Calculated properties

When Mg2SnGeO6 in Amm2 (2/2 superlattice) is calculated with PBEsol, the strong optical absorption onset E_onset at 10 μm⁻¹ is 4.021 eV, the optical reflectance for 589 nm light is 13.33 %, the RI at 589 nm is 2.150, the extinction coefficient at 589 nm is 0.000, the RI at 193 nm is 2.362 and the extinction coefficient at 193 nm is 0.492.